Computed values

We ran DFT (r2SCAN) on the (001) surface plane of tetragonal LaMnCuGe2 (space group I-4m2) (terminated by La over Ge) and found that its workfunction is 2.3 eV.
We ran DFT (r2SCAN) on the (40-1) surface of MnNb2Se4 (space group C2/m) (ending in half a plane of Se over half a plane of Mn, half a plane of Nb, half a plane of Se, half a plane of Se, half a plane of Nb, Se, half a plane of Mn, half a plane of Se and Nb) and found that its workfunction is 4.2 eV.
We ran DFT (LDA) on a (100) film of CaPd4In2 (~8 Å thick, indexed on the ordered crystal's axes, outermost In replaced by Tl) and found that its workfunction is 4.3 eV.
When the (100) surface plane of cubic Zr2W3Re (space group P4_332) is calculated with DFT (r2SCAN), the workfunction is 3.8 eV.
We ran HISS on the (010) surface plane of orthorhombic Pd3Ge (space group Pnma) (film thickness 11.6 Å) and found that its workfunction is 4.4 eV.
We ran DFT (r2SCAN) on the (211) surface plane of orthorhombic LiDy2Ir2 (space group Immm) and found that its workfunction is 3.1 eV.
When the (112) surface plane of tetragonal V6InGa (space group P4/mmm) is calculated with DFT (r2SCAN), the workfunction is 4.5 eV.
When the (10-11) surface plane of AlB2-type niobium diboride (space group P6/mmm) is calculated with DFT (r2SCAN), the workfunction is 4.4 eV. In experiments on NbB2 (P6/mmm), the work function is 3.65 eV (probably effective work function, type uncertain, thermionic emission).
When the (001) surface plane of orthorhombic LaYGe3 (space group Cmcm) (film thickness 8.0 Å) is calculated with hybrid DFT (HSE06), the workfunction is 3.6 eV.
We ran DFT (r2SCAN) on the (100) surface of Y3Ni4Al2 (space group C2/m) (ending in half a plane of Y over Ni) and found that its workfunction is 3.0 eV.
When the (11-20) surface plane of trigonal Rh2Co3Ni (space group P3m1) (film thickness 5.1 Å) is calculated with hybrid DFT (HSE06) (remark: doubtful), the workfunction is 4.4 eV.
When the (131) surface plane of monoclinic Ta4Nb2C5 (space group C2/m) is calculated with DFT (r2SCAN), the workfunction is 3.6 eV.
When the (100) surface plane of cubic Pd2HfIn (space group Fm-3m) (terminated by half a layer of Pd over HfIn) is calculated with DFT (r2SCAN), the workfunction is 4.3 eV.
When the (201) surface plane of monoclinic SrVOSe2 (space group C2/m) (terminated by Se over SrO) is calculated with DFT (r2SCAN), the workfunction is 5.2 eV.
When the (10-14) surface plane of rhombohedral Sc2AsP (space group R-3m) is calculated with DFT (PBEsol), the workfunction is 4.4 eV.
We ran DFT (r2SCAN) on the (001) surface of La3Ni2O6 (space group I4/mmm) (ending in NiO2 over La) and found that its workfunction is 5.9 eV.